Simulation summary

## cubic inverse perovskite Ca3SiO
HSE06+SOC results
Seebeck coefficient S (undoped, DOS scattering, 300 K): -120 μV/K
Seebeck coefficient S (undoped, DOS scattering, 600 K): -45 μV/K
Seebeck coefficient S (undoped, DOS scattering, 900 K): -15 μV/K

## tetraindium tritelluride (Pnnm)
HSE06+SOC results
Seebeck coefficient S (undoped, DOS scattering, 300 K): -362 μV/K
Seebeck coefficient S (undoped, DOS scattering, 600 K): -184 μV/K
Seebeck coefficient S (undoped, DOS scattering, 900 K): -111 μV/K

## Sr2CuGaO3S (P4/nmm)
r2SCAN+SOC results
remark: The undoped crystal's own electrons and holes change the coefficient by 10 μV/K or more up to 10¹⁸ per cm³ at 900 K, and the second set's often at heavier doping and lower temperature too. Those values hang on the gap, and on giving electrons and holes the same relaxation time. r2SCAN usually makes a gap too narrow. HSE06 gives these bands a gap of 2.05 eV
Seebeck coefficient S (undoped, DOS scattering, 600 K): -979 μV/K
Seebeck coefficient S (undoped, DOS scattering, 900 K): -661 μV/K

## BaSrZnP2 (Cmc21)
HSE06+SOC results
Seebeck coefficient S (undoped, DOS scattering, 600 K): -592 μV/K
Seebeck coefficient S (undoped, DOS scattering, 900 K): -510 μV/K